- Ru2ZnGe [P4/mmm]: BLYP volume of the unit cell 58.03 Å³, number of atoms in the cell 4
- K₂TiF₆ (potassium fluorotitanate) [P3̄m1]: MACE-MPA-0 (machine-learned potential) volume of the unit cell (9 atoms) 140.7 Å³, volume per atom 15.64 Å³
- InGa3Sb3As [Pm]: MACE-MPA-0+D3(BJ) (machine-learned potential) volume of the unit cell 228.7 Å³, number of formula units Z 1
- LuFeSi [P4/nmm]: r²SCAN volume of the unit cell 98.91 Å³, number of atoms in the cell 6, volume per atom 16.49 Å³
- Ga₂Te₂S [Cc]: r2SCAN+rVV10 volume of the unit cell (20 atoms) 567.8 Å³
- PbS₂O₅ [P2₁/c]: PBEsol volume of the unit cell (32 atoms) 473.6 Å³
- SrS2 [I4/mcm]: HSE06+D3 volume of the unit cell 273.2 Å³, number of formula units Z 4, volume per atom 22.77 Å³
- AgNaClBr [R3m]: PBE volume of the unit cell (hexagonal axes) 293.1 Å³, number of formula units Z 3
- MnNi₃La₂Si₄ [P4̄m2]: PET-OMat-S (machine-learned potential) volume of the unit cell 164.5 Å³, number of formula units Z 1, volume per atom 16.45 Å³
- Ge₄SSe₃ [Pmmm]: PBEsol volume of the unit cell 167.2 Å³, number of formula units Z 1
- ordered In₂Si₀.₅Ge₀.₅O [C2]: r²SCAN volume of the unit cell 344.4 Å³, number of atoms in the cell 16
- Cs₃NiO₆ [P1̄]: r2SCAN+U volume of the unit cell (Z = 2) 459.0 Å³